Compound, Symmetry, Functional, Coefficient of the T-linear term in the electronic heat capacity [mJ/(mol K²)]
Ge2 Hf1 Nb2 Ti1, "I4mm, #107", PBEsol+DMFT, 8.358